Simulation summary

Within r²SCAN+U, Ba8InCr7F40 (P1) (remark: the magnetic order is undecided) is found to have a total spin moment of 3.00 μB per formula unit.
Rb5AuSn4 (I-4) was studied in DFT (r2SCAN), where its total spin moment equals 0.00 μB per formula unit.
Mn3Fe4 (R-3m) was studied in optB86b-vdW (remark: another spin order may be lower), where its total spin moment equals 10.94 μB per formula unit.
Cu2MnSiS3Se (Cm) was studied in rev-vdW-DF2+U (remark: another spin order may be lower), where its total spin moment equals 5.00 μB per formula unit.
NbMnAs2 (Pnma) was studied in DFT (r2SCAN), where its total spin moment equals 0.00 μB per formula unit.
TiMn4Te4 (I4/m) was studied in DFT (r2SCAN) (remark: doubtful; another spin order may be lower), where its total spin moment equals 12.60 μB per formula unit.
Ba4TiFeTa2O12 (I4/mmm) was studied in DFT (r2SCAN) (remark: another spin order may be lower), where its total spin moment equals 4.19 μB per formula unit.
TlCrGe2Br8 (P-3) was studied in r²SCAN+U+rVV10, where its total spin moment equals 3.0 μB per formula unit.
Within r²SCAN+rVV10, Bi2Ge5As2Te11 (R3m) is found to have a total spin moment of 0.00 μB per formula unit.
Cs2FeAlO4 (Pmn21) was studied in DFT-PBE, where its total spin moment equals 0.00 μB per formula unit.
Bi2MnO4 (P21/c) was studied in r²SCAN+U, where its total spin moment equals 0.00 μB per formula unit.
Sc2IrCo (Fm-3m) was studied in HISS, where its total spin moment equals 0.19 μB per formula unit.
Within DFT (r2SCAN), WCoPt6 (Fmmm) (remark: another spin order may be lower) is found to have a total spin moment of 2.71 μB per formula unit.
Within r²SCAN+rVV10, LiNbCl6 (R-3) is found to have a total spin moment of 0.00 μB per formula unit.
Within N12, NdTeF (Cmme) is found to have a total spin moment of 0.00 μB per formula unit.
C40 NbSi2 (P6222) was studied in hybrid DFT (HSE06), where its total spin moment equals 0.00 μB per formula unit.
Within DFT (r2SCAN), GdAgSe2 (I41md) (remark: other calculations of this phase find no net moment) is found to have a total spin moment of 7.0 μB per formula unit.
RbBaFe4As4 (P4/mmm) was studied in DFT (r2SCAN), where its total spin moment equals 0.00 μB per formula unit.
CeSeBr (P4/nmm) was studied in BEEF-vdW (remark: another spin order may be lower), where its total spin moment equals 1.00 μB per formula unit.
Within DFT (r2SCAN), LaAgF4 (P4/mmm) is found to have a total spin moment of 0.00 μB per formula unit.
Mn11SiO24 (P2) was studied in r²SCAN+U, where its total spin moment equals 0.00 μB per formula unit.
Within DFT-PBE, BaCeNi2Si2 (P-3m1) is found to have a total spin moment of 0.00 μB per formula unit.
Within r²SCANh, Ba3Sm2O6 (R-3c) (remark: 4f moments left out) is found to have a total spin moment of 0.00 μB per formula unit.
CoPt3 (I4/mmm) was studied in hybrid DFT (HSE06), where its total spin moment equals 3.50 μB per formula unit.
Within hybrid DFT (HSE06), Rb2MnGeS4 (I-42m) is found to have a total spin moment of 0.00 μB per formula unit.
SrNi3 (Cmcm) was studied in DFT (r2SCAN), where its total spin moment equals 0.00 μB per formula unit.
Ni2Po (P-3m1) was studied in DFT (r2SCAN), where its total spin moment equals 0.07 μB per formula unit.
ZrHCl2 (Cmcm) was studied in r²SCAN+rVV10, where its total spin moment equals 0.00 μB per formula unit.
La(OH)3·5H2O (P1) was studied in r²SCAN+rVV10, where its total spin moment equals 0.00 μB per formula unit.
Within r²SCAN+rVV10, W3Mo2O15 (Pnma) is found to have a total spin moment of 0.00 μB per formula unit.
LuScIr6B4 (P6/mmm) was studied in DFT (r2SCAN), where its total spin moment equals 0.00 μB per formula unit.
Within DFT (r2SCAN), Tl2SnS3 (Cmc21) is found to have a total spin moment of 0.00 μB per formula unit.